| compound | symmetry | theory | unscreened plasma frequency [eV] | square root of the mean-square Fermi velocity [×10⁵ m/s] | ρ·λ [×10⁻¹⁶ Ω m²] | minimum unscreened plasma frequency [eV] | largest principal plasma frequency [eV] | product of bulk resistivity and mean free path (ρ_0λ) along the optimal axis [×10⁻¹⁶ Ω m²] |
|---|---|---|---|---|---|---|---|---|
| Mg-Zn-Bi compound Mg3ZnBi | No. 11 | r²SCAN | 4.09 | 7.43 | 23.3 | 3.43 | 4.44 | 19.9 |
| Ba-Au-Al compound BaAuAl | No. 129 | r²SCAN | 4.30 | 6.05 | 16.6 | 1.46 | 5.16 | 11.6 |